Computed values

When PdPoCl2 (No. 11) is calculated with r²SCAN+rVV10, the volume of the unit cell is 193.0 Å³ and the number of atoms in the cell is 8.
We ran OFR2 on indium gallium arsenide (InGa3As4) (No. 115) and found that its volume of the unit cell is 190.1 Å³ and its number of formula units Z is 1.
We ran PBEsol on TiTaO4 (Cmm2) and found that its volume of the unit cell is 666.0 Å³ and its number of atoms in the cell is 60.
When the Cd-La-Y compound Cd4LaY (No. 216) is calculated with HSEsol, the volume of the unit cell is 583.5 Å³ and the number of atoms in the cell is 24.
When the Pa-Ni-Sn compound PaNiSn (No. 216) is calculated with r²SCAN, the volume of the unit cell (Z = 4) is 262.2 Å³.
When silver iodate (No. 29) is calculated with revTPSS (remark: it relaxed far from the starting structure), the volume of the unit cell is 626.4 Å³ and the number of formula units Z is 8.
When hcp scandium is calculated with PBE, the volume of the unit cell is 49.26 Å³ and the number of atoms in the cell is 2.
We ran PBE on hawleyite (cadmium sulfide) and found that its volume of the unit cell (8 atoms) is 207.0 Å³ and its volume per atom is 25.88 Å³.
We ran r²SCAN on magnesium zinc sulfide (Mg3Zn2S5) (No. 119) and found that its volume of the unit cell is 428.1 Å³, its number of formula units Z is 2 and its volume per atom is 21.41 Å³.
When Li2SiSe2S (No. 9) is calculated with PBEsol, the volume of the unit cell is 511.5 Å³ and the number of atoms in the cell is 24.
When silicon monotelluride (No. 36) is calculated with LDA (remark: doubtful: it relaxed to a cell whose proportions differ from the given one's by over 8%), the volume of the unit cell is 210.9 Å³, the number of formula units Z is 4 and the volume per atom is 26.37 Å³.
When Ca2LaCu4 (R-3m) is calculated with r²SCAN+rVV10, the volume of the unit cell (hexagonal axes, Z = 3) is 499.2 Å³.